{"formula": "Br8 Pb3 Rb2", "sg": "C2/m", "xc": "r2SCAN+rVV10", "m*_DOS (electrons) [m0]": 0.64, "N_c at 300 K [per cm³]": 1.3e+19, "energy difference between the first and second conduction bands [eV]": 0.72, "hole effective mass m_h* [m0]": 3.6, "m_dh* [m0]": 5.0, "300 K effective density of valence-band states N_V [per cm³]": 2.8e+20}
{"formula": "MgI2·2H2O", "sg": "C2/m", "xc": "r2SCAN+rVV10", "m*_DOS (electrons) [m0]": 0.31, "N_c at 300 K [per cm³]": 4.3e+18, "energy difference between the first and second conduction bands [eV]": 0.77, "hole effective mass m_h* [m0]": 1.3, "m_dh* [m0]": 2.7, "300 K effective density of valence-band states N_V [per cm³]": 1.1e+20}
{"formula": "Cu3NbSeS3", "sg": "R3m", "xc": "r²SCAN", "m*_DOS (electrons) [m0]": 2.7, "N_c at 300 K [per cm³]": 1.1e+20, "energy difference between the first and second conduction bands [eV]": 0.50, "hole effective mass m_h* [m0]": 0.96, "m_dh* [m0]": 1.7, "300 K effective density of valence-band states N_V [per cm³]": 5.3e+19}
{"formula": "C10H19Cl2N5O2", "sg": "P21", "xc": "r2SCAN+rVV10", "m*_DOS (electrons) [m0]": 10, "N_c at 300 K [per cm³]": 7.9e+20, "energy difference between the first and second conduction bands [eV]": 0.05, "hole effective mass m_h* [m0]": 18, "m_dh* [m0]": 13, "300 K effective density of valence-band states N_V [per cm³]": 1.1e+21}
{"formula": "rosiaite (PbSb2O6)", "xc": "r²SCAN", "m*_DOS (electrons) [m0]": 0.43, "N_c at 300 K [per cm³]": 7.1e+18, "energy difference between the first and second conduction bands [eV]": 2.78, "hole effective mass m_h* [m0]": 0.73, "m_dh* [m0]": 1.2, "300 K effective density of valence-band states N_V [per cm³]": 3.2e+19}
{"formula": "Cu2 K3 O4", "sg": "Cmcm", "xc": "r²SCAN", "m*_DOS (electrons) [m0]": 5.2, "N_c at 300 K [per cm³]": 3e+20, "energy separation to the next conduction band of the same spin [eV]": 0.06, "hole effective mass m_h* [m0]": 14, "m_dh* [m0]": 19, "300 K effective density of valence-band states N_V [per cm³]": 2.2e+21}
{"formula": "N8 Na3 Ta1 U3", "sg": "R-3m", "xc": "r²SCAN", "m*_DOS (electrons) [m0]": 15, "N_c at 300 K [per cm³]": 1.5e+21, "energy separation to the next conduction band of the same spin [eV]": 0.00, "hole effective mass m_h* [m0]": 37, "m_dh* [m0]": 27, "300 K effective density of valence-band states N_V [per cm³]": 3.5e+21}
{"formula": "Sb2O5", "sg": "Cmcm", "xc": "r²SCAN", "m*_DOS (electrons) [m0]": 0.33, "N_c at 300 K [per cm³]": 4.7e+18, "energy difference between the first and second conduction bands [eV]": 2.01, "hole effective mass m_h* [m0]": 1.6, "m_dh* [m0]": 8.9, "300 K effective density of valence-band states N_V [per cm³]": 6.6e+20}
{"formula": "Ca3 Na1 O6 Os1", "sg": "R-3c", "xc": "r²SCAN", "m*_DOS (electrons) [m0]": 5.9, "N_c at 300 K [per cm³]": 3.6e+20, "energy separation to the next conduction band of the same spin [eV]": 0.07, "hole effective mass m_h* [m0]": 6.3, "m_dh* [m0]": 16, "300 K effective density of valence-band states N_V [per cm³]": 1.6e+21}
{"formula": "C8H14Cl4CuN4S2", "sg": "P-1", "xc": "r2SCAN+rVV10", "m*_DOS (electrons) [m0]": 4.5, "N_c at 300 K [per cm³]": 2.4e+20, "energy separation to the next conduction band of the same spin [eV]": 0.01, "ΔE from CBM to opposite-spin CBM [eV]": 2.99, "hole effective mass m_h* [m0]": 17, "m_dh* [m0]": 8.2}
{"formula": "C28H40N2", "sg": "P-1", "xc": "r2SCAN+rVV10", "m*_DOS (electrons) [m0]": 13, "N_c at 300 K [per cm³]": 1.2e+21, "energy difference between the first and second conduction bands [eV]": 1.47, "hole effective mass m_h* [m0]": 11, "m_dh* [m0]": 6.0, "300 K effective density of valence-band states N_V [per cm³]": 3.7e+20}
{"formula": "Cs1 Eu1 I3", "sg": "P4/mbm", "xc": "r2SCAN+rVV10", "m*_DOS (electrons) [m0]": 1.2, "N_c at 300 K [per cm³]": 3.2e+19, "energy separation to the next conduction band of the same spin [eV]": 0.00, "hole effective mass m_h* [m0]": 25, "m_dh* [m0]": 17, "300 K effective density of valence-band states N_V [per cm³]": 1.7e+21}
{"formula": "F1 O8 Pa1 S2", "sg": "P-3m1", "xc": "r²SCAN", "m*_DOS (electrons) [m0]": 9.8, "N_c at 300 K [per cm³]": 7.8e+20, "energy difference between the first and second conduction bands [eV]": 0.00, "hole effective mass m_h* [m0]": 4.5, "m_dh* [m0]": 15, "300 K effective density of valence-band states N_V [per cm³]": 1.5e+21}
{"formula": "Au1 Ba1 S1 Te2 Y1", "sg": "Cmcm", "xc": "r2SCAN+rVV10", "m*_DOS (electrons) [m0]": 0.62, "N_c at 300 K [per cm³]": 1.2e+19, "energy difference between the first and second conduction bands [eV]": 0.26, "hole effective mass m_h* [m0]": 0.40, "m_dh* [m0]": 0.50, "300 K effective density of valence-band states N_V [per cm³]": 8.8e+18}
{"formula": "Al1 F5 Sr1", "sg": "P21/c", "xc": "r²SCAN", "m*_DOS (electrons) [m0]": 0.55, "N_c at 300 K [per cm³]": 1e+19, "energy difference between the first and second conduction bands [eV]": 1.10, "hole effective mass m_h* [m0]": 35, "m_dh* [m0]": 19, "300 K effective density of valence-band states N_V [per cm³]": 2.1e+21}
{"formula": "CsCdIrBr6", "sg": "P312", "xc": "r2SCAN+rVV10", "m*_DOS (electrons) [m0]": 10, "N_c at 300 K [per cm³]": 8e+20, "energy difference between the first and second conduction bands [eV]": 0.03, "hole effective mass m_h* [m0]": 6.0, "m_dh* [m0]": 9.9, "300 K effective density of valence-band states N_V [per cm³]": 7.8e+20}
{"formula": "Cl4 Cs2 I2 Os1", "sg": "I4/mmm", "xc": "r2SCAN+rVV10", "m*_DOS (electrons) [m0]": 8.5, "N_c at 300 K [per cm³]": 6.2e+20, "energy separation to the next conduction band of the same spin [eV]": 0.04, "hole effective mass m_h* [m0]": 2.2, "m_dh* [m0]": 2.0, "300 K effective density of valence-band states N_V [per cm³]": 7.2e+19}
{"formula": "B1 Ca3 N3", "sg": "P63/m", "xc": "r²SCAN", "m*_DOS (electrons) [m0]": 0.44, "N_c at 300 K [per cm³]": 7.2e+18, "energy difference between the first and second conduction bands [eV]": 1.01, "hole effective mass m_h* [m0]": 3.0, "m_dh* [m0]": 3.1, "300 K effective density of valence-band states N_V [per cm³]": 1.4e+20}
{"formula": "Ca2CuTeO6", "sg": "P21/c", "xc": "r²SCAN", "m*_DOS (electrons) [m0]": 7.1, "N_c at 300 K [per cm³]": 4.8e+20, "energy separation to the next conduction band of the same spin [eV]": 0.12, "hole effective mass m_h* [m0]": 3.1, "m_dh* [m0]": 5.7, "300 K effective density of valence-band states N_V [per cm³]": 3.4e+20}
{"formula": "Ag1 Ba1 Ce1 Se3", "sg": "Cmcm", "xc": "r2SCAN+rVV10", "m*_DOS (electrons) [m0]": 0.77, "N_c at 300 K [per cm³]": 1.7e+19, "energy separation to the next conduction band of the same spin [eV]": 0.05, "ΔE from CBM to opposite-spin CBM [eV]": 0.12, "m_dh* [m0]": 24, "300 K effective density of valence-band states N_V [per cm³]": 2.9e+21}
{"formula": "RbAg2CeCl8", "sg": "P-1", "xc": "r2SCAN+rVV10", "m*_DOS (electrons) [m0]": 5.8, "N_c at 300 K [per cm³]": 3.5e+20, "energy separation to the next conduction band of the same spin [eV]": 0.45, "hole effective mass m_h* [m0]": 4.1, "m_dh* [m0]": 8.1, "300 K effective density of valence-band states N_V [per cm³]": 5.8e+20}
{"formula": "Li4Ra3P4", "sg": "Immm", "xc": "r²SCAN", "m*_DOS (electrons) [m0]": 1.3, "N_c at 300 K [per cm³]": 3.8e+19, "energy difference between the first and second conduction bands [eV]": 0.62, "hole effective mass m_h* [m0]": 0.55, "m_dh* [m0]": 1.4, "300 K effective density of valence-band states N_V [per cm³]": 4e+19}
{"formula": "Ba1 Po3 Sr2", "sg": "P-3m1", "xc": "r2SCAN+rVV10", "m*_DOS (electrons) [m0]": 0.92, "N_c at 300 K [per cm³]": 2.2e+19, "energy difference between the first and second conduction bands [eV]": 1.25, "hole effective mass m_h* [m0]": 0.60, "m_dh* [m0]": 0.85, "300 K effective density of valence-band states N_V [per cm³]": 2e+19}
{"formula": "LiTaO3", "sg": "R3m", "xc": "r²SCAN", "m*_DOS (electrons) [m0]": 2.9, "N_c at 300 K [per cm³]": 1.2e+20, "energy difference between the first and second conduction bands [eV]": 0.00, "hole effective mass m_h* [m0]": 1.9, "m_dh* [m0]": 1.8, "300 K effective density of valence-band states N_V [per cm³]": 6.3e+19}
{"formula": "Ga1 H2 O6 Pu1", "sg": "P-1", "xc": "r²SCAN", "m*_DOS (electrons) [m0]": 8.5, "N_c at 300 K [per cm³]": 6.2e+20, "energy separation to the next conduction band of the same spin [eV]": 0.03, "hole effective mass m_h* [m0]": 2.3, "m_dh* [m0]": 2.4, "300 K effective density of valence-band states N_V [per cm³]": 9.5e+19}
{"formula": "Cu3 Er2 S5 Tl1", "sg": "Cmcm", "xc": "r²SCAN", "m*_DOS (electrons) [m0]": 1.4, "N_c at 300 K [per cm³]": 4e+19, "energy difference between the first and second conduction bands [eV]": 0.00, "hole effective mass m_h* [m0]": 1.7, "m_dh* [m0]": 2.5, "300 K effective density of valence-band states N_V [per cm³]": 9.9e+19}
{"formula": "Fe4 Mn9 O24", "sg": "Cm", "xc": "r2SCAN+U", "m*_DOS (electrons) [m0]": 2.4, "N_c at 300 K [per cm³]": 9.6e+19, "energy separation to the next conduction band of the same spin [eV]": 0.10, "ΔE from CBM to opposite-spin CBM [eV]": 0.07, "hole effective mass m_h* [m0]": 3.0, "m_dh* [m0]": 2.2}
{"formula": "As2 Cs1 Li1 Sn1", "sg": "C2/m", "xc": "r2SCAN+rVV10", "m*_DOS (electrons) [m0]": 0.21, "N_c at 300 K [per cm³]": 2.3e+18, "energy difference between the first and second conduction bands [eV]": 0.76, "hole effective mass m_h* [m0]": 0.93, "m_dh* [m0]": 2.8, "300 K effective density of valence-band states N_V [per cm³]": 1.2e+20}
{"formula": "Cd1 Cl6 Mg1 Na2", "sg": "R3", "xc": "r²SCAN", "m*_DOS (electrons) [m0]": 0.52, "N_c at 300 K [per cm³]": 9.5e+18, "energy difference between the first and second conduction bands [eV]": 2.82, "hole effective mass m_h* [m0]": 4.7, "m_dh* [m0]": 10, "300 K effective density of valence-band states N_V [per cm³]": 8.5e+20}
{"formula": "F8 K3 Np1", "sg": "I4/mmm", "xc": "r²SCAN", "m*_DOS (electrons) [m0]": 16, "N_c at 300 K [per cm³]": 1.6e+21, "energy separation to the next conduction band of the same spin [eV]": 0.35, "ΔE from CBM to opposite-spin CBM [eV]": 1.33, "m_dh* [m0]": 27, "300 K effective density of valence-band states N_V [per cm³]": 3.6e+21}
{"formula": "RbGa(SeO4)2", "sg": "C2/m", "xc": "r²SCAN", "m*_DOS (electrons) [m0]": 0.59, "N_c at 300 K [per cm³]": 1.1e+19, "energy difference between the first and second conduction bands [eV]": 1.40, "hole effective mass m_h* [m0]": 3.5, "m_dh* [m0]": 4.5, "300 K effective density of valence-band states N_V [per cm³]": 2.4e+20}
{"formula": "Cu2 O2 Se1 Te1 Y2", "sg": "P4mm", "xc": "r²SCAN", "m*_DOS (electrons) [m0]": 0.36, "N_c at 300 K [per cm³]": 5.5e+18, "energy difference between the first and second conduction bands [eV]": 1.02, "hole effective mass m_h* [m0]": 0.61, "m_dh* [m0]": 3.5, "300 K effective density of valence-band states N_V [per cm³]": 1.7e+20}